antifluorite magnesium germanide | DFT-PBE | cell volume: 265.1 Å³ | number of formula units Z: 4 | volume per atom: 22.09 Å³
Rb2CdSiO4 [C2221] | DFT-r2SCAN | unit-cell volume: 2100 Å³ | number of atoms in the cell: 128 | volume per atom: 16.41 Å³
Sb<sub>5</sub>Al<sub>3</sub>P<sub>4</sub>As<sub>4</sub> [P1] | PBE+D3(BJ) (remark: doubtful: it relaxed to a cell whose proportions differ from the given one's by over 8%) | unit cell volume (16 atoms): 367.9 Å³ | volume per atom: 23.00 Å³
EuAl<sub>2</sub>Si<sub>2</sub> [P-3m1] | DFT-r2SCAN | unit cell volume: 107.2 Å³ | number of atoms in the cell: 5